We ran r2SCAN+U on NaFe(SO4)2 [C2/m] and found that its magnetic moment is 0.00 μB/formula unit.
We ran r2SCAN on ScGaNb$_{2}$O$_{8}$ [Cm] and found that its magnetic moment is 0.00 μB/formula unit.
We ran HSE06+D3 on CdAu$_{2}$HfO$_{4}$ [P2/m] and found that its magnetic moment is 0.00 μB/formula unit.
When TlPu$_{2}$Cl$_{6}$ [C2/m] is calculated with r2SCAN+U, the magnetic moment is 11.00 μB/formula unit.
We ran PBEsol on PdNi$_{3}$ [Pmmm] (remark: another spin order may be lower) and found that its magnetic moment is 2.35 μB/formula unit.
We ran r2SCAN+rVV10 on Ag$_{2}$FeCuP$_{2}$O$_{8}$ [P-4] (remark: another spin order may be lower) and found that its magnetic moment is 5.00 μB/formula unit.
We ran r2SCAN+U on Ba$_{2}$Cu$_{2}$SbO$_{6}$ [C2/m] and found that its magnetic moment is 1.00 μB/formula unit.
We ran PBEsol on Co$_{9}$AuSn$_{2}$ [P-3m1] (remark: another spin order may be lower) and found that its magnetic moment is 12.44 μB/formula unit.
We ran r2SCAN on TiSnO$_{4}$ [Pbcn] and found that its magnetic moment is 0.00 μB/formula unit.
We ran r2SCAN on Cu2BeGeSe4 [I-42m] and found that its magnetic moment is 0.00 μB/formula unit.
We ran rev-vdW-DF2 on PbThI$_{6}$ [R3] and found that its magnetic moment is 0.00 μB/formula unit.
We ran r2SCAN on CaEu$_{2}$H$_{4}$Br$_{2}$ [I4/mmm] and found that its magnetic moment is 14.00 μB/formula unit.
When tetragonal spinel Mn$_{3}$O$_{4}$ is calculated with r2SCANh, the magnetic moment is 0.00 μB/formula unit.
When Na3CuGeSi3 [Pmn21] is calculated with r2SCAN, the magnetic moment is 0.00 μB/formula unit.
When TbTi4N6 [Cmcm] is calculated with r2SCAN (remark: 4f moments left out), the magnetic moment is 0.00 μB/formula unit.
We ran r2SCAN+rVV10 on Y$_{2}$Zr$_{4}$C$_{5}$ClF [R3m] and found that its magnetic moment is 0.00 μB/formula unit.
When MnPtNi$_{2}$ [C2/m] is calculated with LAK (remark: another spin order may be lower), the magnetic moment is 5.75 μB/formula unit.
We ran r2SCAN on U3HfZr2N6 [C2/m] and found that its magnetic moment is 6.46 μB/formula unit.
We ran r2SCANh on La$_{3}$CuSiS$_{7}$ [P6$_{3}$] and found that its magnetic moment is 0.00 μB/formula unit.
When NaCoHP$_{2}$O$_{7}$ [P1] is calculated with r2SCAN+U, the magnetic moment is 0.00 μB/formula unit.
When Sc2AlSi2 [P4/mbm] is calculated with r2SCAN, the magnetic moment is 0.00 μB/formula unit.
When Nb$_{2}$VO$_{4}$ [P1] is calculated with r2SCAN+U (remark: the magnetic order is undecided), the magnetic moment is 0.33 μB/formula unit.
When Ta$_{2}$Cr$_{2}$AlC$_{3}$ [P6$_{3}$/mmc] is calculated with PBEsol (remark: another spin order may be lower), the magnetic moment is 1.50 μB/formula unit.
When Tl$_{3}$CrCl$_{5}$ [P4bm] is calculated with r2SCAN+U+rVV10, the magnetic moment is 0.00 μB/formula unit.